DFT results

InSc2YN in #123 by PET-MAD-S 1.6 (machine-learned potential) → unit-cell volume 97.04 Å³, number of formula units Z 1
InBe3PAs2 in #187 by r²SCAN → conventional cell volume 119.6 Å³, number of formula units Z 1, volume per atom 17.08 Å³
Mo2S3Se in P21/m by r2SCAN+D3(BJ) → volume of the unit cell 222.6 Å³, number of atoms in the cell 12, volume per atom 18.55 Å³
Al12MoTaTi2 in #123 by PET-MAD-S 1.6 (machine-learned potential) → cell volume (Z = 1) 246.2 Å³
Ta2Ba4O9 in #15 by HSE → cell volume 1003 Å³, number of formula units Z 4
TaSnS2 in #194 by GGA-PBE → unit cell volume 170.8 Å³, number of atoms in the cell 8
barium disilicide in #12 by vdW-DF-C09 → unit cell volume (Z = 4) 298.6 Å³
In4NSb3 in #156 by r²SCAN → volume of the unit cell (Z = 1) 239.9 Å³
Ta2TiC2 in #15 by r²SCAN → unit cell volume (Z = 4) 253.4 Å³, volume per atom 12.67 Å³
NbReO6 in P1 by r2SCAN+U → unit cell volume (8 atoms) 111.7 Å³, volume per atom 13.96 Å³
GaIn2TlCl6 in #146 by r2SCAN+rVV10 → unit cell volume (hexagonal axes, 30 atoms) 875.4 Å³
NbTaZr2Ge2 in #71 by PET-OMAD-S (machine-learned potential) → cell volume V 218.5 Å³, number of atoms in the cell 12
YAP (yttrium orthoaluminate) by SevenNet-0 (machine-learned potential) → unit cell volume (Z = 4) 209.7 Å³
InAlB2Sb4 in I-42m by LAK → conventional cell volume 414.7 Å³, number of formula units Z 2, volume per atom 25.92 Å³
La3TlK2Se6 in #12 by r2SCAN+rVV10 → unit cell volume (Z = 2) 762.5 Å³
Zn2Fe2CsAs3 in #99 by GGA-PBE → unit cell volume 175.4 Å³, number of atoms in the cell 8